{"formula": "Ag2 S2 Se2 Si1 Sr1", "sg": "C2, No. 5", "xc": "HSE06 + SOC", "intrinsic Seebeck coefficient along the direction of highest electrical conductivity at 900 K [uV/K]": -204, "intrinsic S at T = 900 K along the principal axis with the second-largest σ [uV/K]": -50, "undoped Seebeck coefficient along the third-best conducting direction at 900 K [uV/K]": -238}
{"formula": "Cr1 F1 O4 S1", "sg": "P-1, No. 2", "xc": "r2SCAN+U", "maximum phonon frequency [1/cm]": 1253, "maximum ω_LO(Γ) [1/cm]": 1240, "mean phonon frequency [1/cm]": 500, "Debye temp. (from avg. phonon frequency) [K]": 959, "largest gap in the phonon spectrum [1/cm]": 351, "zero-point energy [meV atom⁻¹]": 92.9}
{"formula": "Y3TcO7", "sg": "C2221", "xc": "DFT-r2SCAN", "heat of formation [eV/atom]": -3.19}
{"formula": "Cs2 Hg1 O2", "sg": "I4/mmm, No. 139", "xc": "r2SCAN + SOC", "SOC-induced valence-band spin splitting [meV]": 0.00, "k-linear spin-splitting coefficient of the valence band [eV Å]": 0.00, "spin-splitting energy ΔE (CB) [meV]": 0.00, "k-linear conduction-band spin-splitting coefficient [eV Å]": 0.00}
{"formula": "Ag1 Ba2 F6", "sg": "Cmce, No. 64", "xc": "DFT-r2SCAN", "n-type DOS effective mass [m_e]": 7.1, "effective density of states at the conduction band edge at room temperature [cm^-3]": 4.8e+20, "energy difference from the first conduction band to the next with the same spin [eV]": 0.00, "ΔE from CBM to opposite-spin CBM [eV]": 3.63, "effective mass (holes) [m_e]": 3.9, "m_dh* [m_e]": 11}
{"formula": "Y2Pd3Ga4Al", "sg": "P-4m2", "xc": "DFT-r2SCAN", "σ_abs/V for a small spherical nanoparticle in water at λ = 400–700 nm [μm²/μm³]": 25, "σ_abs/V for a small spherical nanoparticle in water at λ = 700–1350 nm [μm²/μm³]": 5.1}
{"formula": "Cd1 Li2 Te4 Ti1", "sg": "I-42m, No. 121", "xc": "DD-r2SCANH with spin-orbit coupling", "excess of the smallest direct bandgap over the fundamental bandgap at the DD-r2SCANH level [eV]": 0.52}
{"formula": "ordered YBr0.25Cl0.75", "sg": "P3m1, No. 156", "xc": "r2SCAN+rVV10", "remark": "the magnetic order is undecided", "net magnetization [μB per atom]": 0.00}
{"formula": "Mo2 O6 Ti1 V1", "sg": "R3, No. 146", "xc": "r2SCAN+U", "Ti–O nearest-neighbor distance [angstrom]": 1.91, "V–O nearest-neighbor distance [angstrom]": 2.08, "Mo–O nearest-neighbor distance [angstrom]": 2.11}
{"formula": "Fm-3m LiBr(100) on I4/mmm Rb2CaH4(001)", "xc": "r2SCAN+rVV10", "work of separation per unit area [J m⁻²]": 0.27, "closest atomic contact across the interface [angstrom]": 1.87, "interfacial dipole [eV]": 1.83}
{"formula": "Ti3Cu2Zn", "sg": "P2/m", "xc": "DFT-r2SCAN", "Ti-3d N(E_F) per eV per Ti atom": 0.83, "Cu-3d N(E_F) per eV per Cu atom": 0.11, "Zn-3d N(E_F) per eV per Zn atom": 0.016}
{"formula": "Ag6 Au6 Sr1", "sg": "Immm, No. 71", "xc": "DFT-r2SCAN", "σ_abs/V for a small spherical nanoparticle in water at λ = 400–700 nm [μm²/μm³]": 35, "σ_abs/V for a small spherical nanoparticle in water at λ = 700–1350 nm [μm²/μm³]": 3.1}
{"formula": "Cu1 Hf1 Sn1", "sg": "P63mc, No. 186", "xc": "PBEsol + SOC", "T_c (μ* = 0.10) [K]": 0.00, "T_c (μ* = 0.16) [K]": 0.00}
{"formula": "Cu4 Gd1 Sc1", "sg": "Pmna, No. 53", "case": "2/2 SL", "xc": "PET-OMat-S (machine-learned potential)", "heat of formation [eV/atom]": -0.23}
{"formula": "Ag1 In5 Mg6", "sg": "Cmmm, No. 65", "xc": "DFT-r2SCAN", "ρλ along the worst axis [×10⁻¹⁶ Ω m²]": 10.9}
{"formula": "ordered Cd0.25Hg0.75Se", "sg": "I-42m, No. 121", "xc": "r2SCANh+SOC", "remark": "doubtful: the k-mesh, or the interpolation on it, may be too coarse", "calculated E_g [eV]": 0.19}